At the r2SCANh level, NiAs-type barium oxide (P63/mmc) shows a magnetic moment of 0.00 μB per atom.